| crystal | space group | system | method | remark | result |
|---|---|---|---|---|---|
| InGaZnO4 | P2/m | Sn on In's site next to a vacancy of Ga, an ordered alloy | r2SCAN | - | metastable trap level Et − Ev (0/-) 0.39 eV |
| monoclinic hafnium(IV) oxide | P21/c | Nb-C pair (Nb_Hf–C_O) | r2SCAN | - | metastable trap level Et − Ev (2+/+) 2.07 eV; metastable trap level Et − Ev (+/0) 1.77 eV; metastable trap level Et − Ev (0/-) 1.78 eV |
| GaN (gallium mononitride) | - | vacancy-Cd pair (V_Ga–Cd_Ga) | HSE06 | Cd_Ga–v_Ga(0) can rearrange into a lower defect; the host may rearrange around Cd_Ga–v_Ga(0); Cd_Ga–v_Ga can rearrange into a lower defect | metastable trap level Et − Ev (0/-) 1.72 eV; metastable trap depth Ec − Et (0/-) 1.48 eV |
| 4H-carborundum | - | O-N pair (O_i–N_i) | HSE06 | N_i–O_i can rearrange into a lower defect | metastable trap level Et − Ev (0/-) 1.29 eV; metastable trap depth Ec − Et (0/-) 1.85 eV |